First-principles data

At the SCAN level, RhSi2 (space group Fm-3m) shows a unit cell volume of 179.2 Å³ and a number of atoms in the cell of 12.
According to PET-OMat-S (machine-learned potential), In3 N7 Sc4 (space group R3m, #160) has a volume of the conventional unit cell (hexagonal axes, Z = 3) of 510.9 Å³.
At the DFT (PBEsol) level, Mg1 Te1 (space group P4$_{2}$/mnm, #136) shows a unit cell volume of 278.8 Å³ and a number of formula units Z of 4.
According to r2SCAN meta-GGA, Co12 Cu2 Fe15 Ga3 (space group R$\bar{3}$m, #166) has a unit cell volume (hexagonal axes) of 1129 Å³, a number of atoms in the cell of 96 and a volume per atom of 11.76 Å³.
At the DFT (PBEsol) level, S3 Se1 Sr4 (space group Pm$\bar{3}$m, #221) shows a volume of the unit cell of 219.1 Å³ and a number of formula units Z of 1.
According to HSE06 hybrid DFT, Ba2 Bi5 Sn1 (space group I4mm, #107) has a unit cell volume of 546.9 Å³ and a number of atoms in the cell of 16.
At the r2SCAN meta-GGA level, Ca2 Ir1 O6 Zn1 (space group C2/m, #12) shows a unit cell volume of 235.1 Å³, a number of atoms in the cell of 20 and a volume per atom of 11.76 Å³.
At the PET-OMat-S (machine-learned potential) level, TaMnCu6 (space group P4/mmm) shows a unit cell volume (8 atoms) of 105.0 Å³.